First-principles data

At the PBEsol level, Ga5P4Sb in Imm2 (remark: doubtful) shows an ε_∞ (isotropic average) of 12.17 and a directionally averaged long-wavelength refractive index of 3.489. At the r2SCAN+D3(BJ) level, epsilon-Bi2O3 (under biaxial strain of -3% in the (100) plane) shows an ε_∞ (isotropic average) of 5.200 and a directionally averaged long-wavelength refractive index of 2.280. Experiment gives unstrained Bi2O3 (P21/c) a refractive index of 2.45 (at 589 nm). At the AK13 level, half-Heusler NbIrGe (remark: doubtful) shows an ε_∞ (isotropic average) of 20.57 and a directionally averaged long-wavelength refractive index of 4.536. According to SG4, ordered LaCl1.5I1.5 in P-6, #174 has an ε_∞ (isotropic average) of 5.061, a directionally averaged long-wavelength refractive index of 2.250 and a birefringence n_∥ − n_⊥ relative to the optic axis of 0.055. At the PBEsol level, Rb2PdTe2 in Immm (remark: doubtful) shows an ε_∞ (isotropic average) of 7.580 and a directionally averaged long-wavelength refractive index of 2.753. At the r2SCAN+D3(BJ)-ATM level, RbAuO2 in Cmcm, #63 shows an ε_∞ (isotropic average) of 3.422 and a directionally averaged long-wavelength refractive index of 1.850. At the EV93 level, Sr2BiSbO6 in R-3, #148 (pressurized to 2 GPa) shows an ε_∞ (isotropic average) of 4.688, a directionally averaged long-wavelength refractive index of 2.165 and a birefringence n_∥ − n_⊥ relative to the optic axis of -0.090. At the PBEsol level, Ca4PAsI2 in P2/m, #10 shows an ε_∞ (isotropic average) of 6.412 and a directionally averaged long-wavelength refractive index of 2.532.